First-principles data

## ScTiGe in I4/mmm
DFT-PBE results
unit cell volume: 223.6 Å³
number of formula units Z: 4

## monoclinic sodium actinium scandium selenide (Na2AcScSe4) in No. 10
DFT-r2SCAN results
cell volume V: 215.6 Å³
number of formula units Z: 1

## Y2PtZn in Amm2
DFT-r2SCAN results
cell volume: 181.4 Å³
number of atoms in the cell: 8

## monoclinic ordered Sn0.25Ge0.75Se0.75Te0.25 in No. 8
DFT-r2SCAN results
cell volume V: 416.4 Å³
number of atoms in the cell: 16
volume per atom: 26.03 Å³

## rhombohedral Sc4CON2 in No. 166
DFT-r2SCAN results
volume of the conventional unit cell (hexagonal axes): 283.0 Å³
number of formula units Z: 3

## tetragonal barium cadmium bismuth fluoride (BaCdBiF) in No. 129
PET-MAD-S 1.6 (machine-learned potential) results
cell volume (Z = 2): 215.8 Å³
volume per atom: 26.98 Å³

## monoclinic gallium niobium oxide (GaNbO4) in No. 12
DFT-PBEsol results
conventional cell volume: 298.8 Å³
number of formula units Z: 4
volume per atom: 12.45 Å³

## BaSrCu2Si2 in P-6m2
DFT-PBEsol results
unit-cell volume (24 atoms): 552.8 Å³

## hexagonal Fe-Ir compound Fe3Ir in No. 194
SevenNet-0 (machine-learned potential) results
conventional cell volume (8 atoms): 96.55 Å³

## monoclinic Bi3CmS6 in No. 11
r2SCAN+rVV10 results
unit-cell volume: 507.0 Å³
number of atoms in the cell: 20
volume per atom: 25.35 Å³

## tetragonal ordered TiW0.5Mo0.5Al6 in No. 123
EAM (force field) results
remark: doubtful: it relaxed to a cell whose proportions differ from the given one's by over 8%
volume of the unit cell (16 atoms): 270.7 Å³

## NdOBiS2 in P4/nmm
rev-vdW-DF2 results
unit cell volume (10 atoms): 217.9 Å³